First-principles data

TlCo$_2$O$_4$ in P2/m, no. 10; r2SCAN+U; effective hole mass parallel to b 0.083 m0; effective mass of holes at an angle of 3° to [10−1] 0.68 m0; effective mass of holes at an angle of 22° to [101] 1.7 m0
CuTaSe$_3$ in Pnma, no. 62; r2SCAN meta-GGA; a-axis hole effective mass 0.52 m0; effective hole mass parallel to b 1.2 m0; hole eff. mass (c direction) 1.8 m0